According to r²SCAN, Ti2FeNiIr2In2 [P-4m2] has an elastic constant (C11) of 274 GPa, an elastic constant (C12) of 101 GPa, an elastic constant (C13) of 168 GPa, an elastic constant (C33) of 208 GPa, an elastic constant (C44) of 85.7 GPa and an elastic constant (C66) of 13.0 GPa. According to r2SCAN+rVV10 and r2SCAN, ordered Mg0.5Hg0.5Se [Pmn21] has an elastic constant (C44) of 21.6 GPa, an elastic constant (C55) of 22.2 GPa and an elastic constant (C66) of 7.9 GPa. According to r²SCAN, ScMnGa [Imma] has an elastic constant (C44) of 67.2 GPa, an elastic constant (C55) of 65.8 GPa and an elastic constant (C66) of 56.7 GPa. At the r²SCAN level, KNaAl2O(AsO4)2 [Pnma] shows an elastic constant (C11) of 166 GPa, an elastic constant (C12) of 58.9 GPa, an elastic constant (C13) of 30.8 GPa, an elastic constant (C22) of 207 GPa, an elastic constant (C23) of 27.3 GPa and an elastic constant (C33) of 87.0 GPa. According to r²SCAN, Sr5Al5Bi [P-6m2] has an elastic constant (C11) of 71.4 GPa, an elastic constant (C12) of 22.7 GPa, an elastic constant (C13) of 17.0 GPa, an elastic constant (C33) of 76.5 GPa and an elastic constant (C44) of 20.7 GPa. According to r²SCAN, NbRhPt4 [Cmmm] has an elastic constant (C11) of 369 GPa, an elastic constant (C12) of 214 GPa, an elastic constant (C13) of 202 GPa, an elastic constant (C22) of 368 GPa, an elastic constant (C23) of 210 GPa and an elastic constant (C33) of 369 GPa. According to r2SCAN+rVV10 and r2SCAN, Ag3InAl2Se6 [I-4] has an elastic constant (C16) of 0.3 GPa. At the r2SCAN+rVV10 level, C5H8N2O3 [P21] shows an elastic constant (C46) of 5.9 GPa. At the r2SCAN+rVV10 and r2SCAN level, ordered Mg0.5Cd0.5Te [P3m1] shows an elastic constant (C11) of 58.6 GPa, an elastic constant (C12) of 34.0 GPa, an elastic constant (C13) of 27.7 GPa, an elastic constant (C33) of 66.8 GPa, an elastic constant (C44) of 10.7 GPa and an elastic constant (C14) of -0.1 GPa. At the r²SCAN level, MgRh3O6 [P2/m] shows an elastic constant (C46) of 6.2 GPa. According to r2SCAN+rVV10, AlAsS4 [I222] has an elastic constant (C44) of 10.1 GPa, an elastic constant (C55) of 6.0 GPa and an elastic constant (C66) of 0.9 GPa. At the r²SCAN level, CeNiAl4 [Cmcm] shows an elastic constant (C44) of 64.3 GPa, an elastic constant (C55) of 91.2 GPa and an elastic constant (C66) of 70.8 GPa. At the r²SCAN level, Co3PdPt4 [Cmmm] shows an elastic constant (C44) of 142 GPa, an elastic constant (C55) of 119 GPa and an elastic constant (C66) of 114 GPa. According to r²SCAN, calcium triphosphide [P-1] has an elastic constant (C11) of 131 GPa, an elastic constant (C12) of 29.5 GPa, an elastic constant (C13) of 24.3 GPa, an elastic constant (C22) of 82.0 GPa, an elastic constant (C23) of 29.9 GPa and an elastic constant (C33) of 127 GPa. According to r2SCAN+U, MnAlCrO4 spinel [Imma] has an elastic constant (C11) of 302 GPa, an elastic constant (C12) of 103 GPa, an elastic constant (C13) of 143 GPa, an elastic constant (C22) of 334 GPa, an elastic constant (C23) of 173 GPa and an elastic constant (C33) of 264 GPa. At the r2SCAN+U level, VSb3(PO4)6 [P1] shows an elastic constant (C44) of 59.0 GPa, an elastic constant (C55) of 57.4 GPa, an elastic constant (C66) of 57.1 GPa, an elastic constant (C14) of -7.6 GPa, an elastic constant (C15) of -0.6 GPa and an elastic constant (C16) of 0.5 GPa.